First-principles data

Q: What does r2SCAN with HSE06 band edges give for Cu vacancy in Cu2HgSnSe3S (Cm) (in the growth that favours it most)?
A: The formation energy with Fermi level in mid gap is 0.53 eV.

Task: estimate the PET-OMat-S (machine-learned potential) result for Sc2InAlN4 (P4mm) (+0.75% biaxial strain in the (001) plane).
Answer: energy relative to the unstrained cell 1.225 meV/atom and mean in-plane stress, positive in tension 2.280 GPa

Task: estimate the r²SCAN result for CaY2Ga6 (P6/mmm).
Answer: bulk modulus 72 GPa

Q: What does SevenNet-0 (machine-learned potential) give for Pb3HgS3Te (Pmm2)?
A: The volume is 29 Å³ per atom.

Q: What does r2SCAN+rVV10 with HSE06 band edges give for a substitutional F impurity at the Se site (FSe) in Hg3Se2Cl2 (I213) (in the growth regime where the defect forms most readily)?
A: The formation energy with Fermi level in mid gap is 0.67 eV.

Task: estimate the RPA@r2SCAN result for Zr2WAl (P4/mmm).
Answer: formation energy -0.2 eV per atom

Q: What does GGA-PBEsol give for Hf2Pt2InSb (I-42d)?
A: The elastic constant C13 is 112.7 GPa, the elastic constant C33 is 221.7 GPa, the elastic constant C44 is 74.76 GPa, the Poisson's ratio (Hill average) is 0.307, the longitudinal speed of sound in a polycrystal is 4.280 km/s and the transverse speed of sound in a polycrystal is 2.258 km/s.

Task: estimate the r²SCAN result for Ti2Pt2GaSb (I-42d).
Answer: shear modulus 61.7 GPa, Young's modulus 163 GPa, Poisson ratio 0.32, density 9.99 g/cm³, hydrostatic bulk modulus 153 GPa and universal anisotropy index 0.31

Task: estimate the r2SCAN+U result for BiCoRhO6 (P312).
Answer: shear modulus 78.4 GPa, Young's modulus 194 GPa, Poisson ratio 0.24, density 7.63 g/cm³, hydrostatic bulk modulus 112 GPa and universal anisotropy index 0.66

Task: estimate the r2SCAN shifted to the HSE06 gap result for SrCa2BN3 (P4/mmm).
Answer: refractive index at long wavelengths 2.21, electronic permittivity 4.90, refractive index at 589 nm 2.48, birefringence at long wavelengths 0.432, birefringence at 589 nm 0.652 and onset of direct absorption at 1 per μm 1.92 eV

Q: What does r²SCAN give for Sr2Ni15Zn2 (R-3m)?
A: The states at the Fermi level is 1.00 per eV per atom.

Task: estimate the LDA result for a (110) slab of Pd7In3 (C2/m) (thickness t = 7.8 Å).
Answer: density of states within about 0.2 eV of the Fermi level 0.445 states/eV per atom